DFT (r2SCAN) predicts that delta-LiO5V2 has a cell volume V (32 atoms) of 397.1 Å³.

DFT (r2SCAN) predicts that AlCu4GaO7 (space group P63/mmc, No. 194) has a cell volume V of 278.5 Å³ and a number of atoms in the cell of 26.